When CaSi/AlGaAs2(001) is calculated with r2SCAN with HSE06 band edges (remark: this method failed a lab check: a barrier's change between two contacts on one III–V crystal; this method failed a lab check: a barrier's change between two nitrides or other such compounds on Si or Ge), the electron barrier is 0.78 eV and the hole barrier is 0.96 eV.
We ran r2SCAN+rVV10 with HSE06 band edges on ZnO(10-10) [P6_3mc] with a MoP2(010) [Cmc2_1] overlayer (remark: this method failed a lab check: a barrier's change between two metals on one substrate) and found that its electron barrier is -0.23 eV and its hole barrier is 2.75 eV.
We ran r2SCAN+rVV10 with HSE06 band edges on R3m NiS(11-20) on P-3m1 CaCd2As2(0001) (remark: this method failed a lab check: a barrier's change between two metals on one substrate) and found that its electron barrier is 0.95 eV and its hole barrier is -0.04 eV.
We ran r2SCAN+rVV10 with HSE06 band edges on Fm-3m PtIn2(111) on P63mc MgTe(10-10) (remark: this method failed a lab check: a barrier's change between two metals on one substrate) and found that its electron barrier is 1.80 eV and its hole barrier is 1.31 eV.
We ran r2SCAN+rVV10 with HSE06 band edges on Fm-3m Co2FeSi(110) on P-4m2 HgCdTe2(100) [zincblende (110)] (remark: this method failed a lab check: a barrier's change between two metals on one substrate) and found that its electron barrier is -0.22 eV and its hole barrier is 0.65 eV.
We ran r2SCAN+rVV10 with HSE06 band edges on Fm-3m Au(100) on I-4 ZnAl2Te4(100) (remark: this method failed a lab check: a barrier's change between two metals on one substrate) and found that its electron barrier is 1.20 eV and its hole barrier is 0.993 eV.
Experiment gives the interface of Ga2O3 with GaN a conduction band offset of 0.1 eV (in size, 298 K, beta-Ga2O3 formed by thermal oxidation of GaN). When amorphous Ga2O3 in contact with GaN is calculated with r2SCAN with hybrid band edges (remark: a learned potential made the glass; this method failed a lab check: barrier for electrons), the electron barrier is 0.447 eV.
When HfGe2/Si(100) is calculated with r2SCAN with HSE06 band edges, the electron barrier is 0.398 eV and the hole barrier is 0.721 eV.
We ran r2SCAN+rVV10 with HSE06 band edges on AlInN2(100) [Pmc2_1] [wurtzite (11-20)] with a SiTe2(0001) [P-3m1] overlayer (remark: this method failed a lab check: a barrier's change between two metals on one substrate) and found that its electron barrier is 1.82 eV and its hole barrier is 0.698 eV.
When YScO3(100) [Pnma] with a Co2MnSi(110) [Fm-3m] overlayer is calculated with r2SCAN+rVV10 with HSE06 band edges (remark: this method failed a lab check: a barrier's change between two metals on one substrate), the electron barrier is 2.77 eV and the hole barrier is 3.53 eV.
When HfGa2/GaAs(100) is calculated with r2SCAN with HSE06 band edges (remark: this method failed its lab check), the electron barrier is 0.47 eV and the hole barrier is 0.75 eV.
When FeSi2(110) [Cmce] with an Ag3Sn(100) [Pmmn] overlayer is calculated with r2SCAN+rVV10 with HSE06 band edges (remark: this method failed a lab check: a barrier's change between two metals on one substrate), the electron barrier is 1.06 eV and the hole barrier is 0.56 eV.
When BaSiO3(001) [P2_12_12_1] with an Al(100) [Fm-3m] overlayer is calculated with r2SCAN+rVV10 with HSE06 band edges (remark: this method failed a lab check: a barrier's change between two metals on one substrate), the electron barrier is 1.57 eV and the hole barrier is 4.89 eV.
When Au(111)/Y2SiO5(−111) (X2 oxyorthosilicate type) is calculated with r2SCAN+rVV10 with HSE06 band edges, the electron barrier is 3.96 eV.
We ran r2SCAN+rVV10 with HSE06 band edges on Ag(001)/MgAl2O4(001) (spinel type) and found that its electron barrier is 2.73 eV.
When YSb/AlN(10-10) is calculated with r2SCAN with HSE06 band edges (remark: this method failed its lab check), the electron barrier is 2.44 eV and the hole barrier is 3.17 eV.